| Compound | Symmetry | Case | Theory | Remark | Result |
|---|---|---|---|---|---|
| Zr5In2C3 | R-3m, no. 166 | - | PET-OMAD-S (machine-learned potential) | without LO-TO splitting | highest phonon wavenumber at q = 0 (without LO–TO splitting) 589 1/cm |
| CsTmMo2O8 | P-3m1 | - | r2SCAN | - | energy separation ΔE to the next valence band 0.00 eV |
| Cu2HgSiTe3S | Cm, no. 8 | - | HSE06+SOC | - | Seebeck coefficient at zero doping and T = 600 K -195 uV/K; Seebeck coefficient at zero doping and T = 900 K -169 uV/K |
| cesium hexachlorocerate(IV) (Cs2CeCl6) | P-3m1, no. 164 | free carriers (electrons) | r2SCAN+SOC | The undoped crystal's own electrons and holes change the coefficient by 10 μV/K or more up to 10¹⁹ per cm³ at 900 K, and the second set's often at heavier doping and lower temperature too. Those values, of which some even have their sign reversed, hang on the gap, and on giving electrons and holes the same relaxation time. r2SCAN usually makes a gap too narrow. HSE06 gives these bands a gap of 3.09 eV; The electrons are so heavy that they may hop rather than move in bands, which the calculation assumes | thermoelectric power (TEP) at 900 K with doping of 1e+19 per cubic centimetre -777 uV/K; thermoelectric power (TEP) at 900 K with doping of 1e+20 per cubic centimetre -590 uV/K |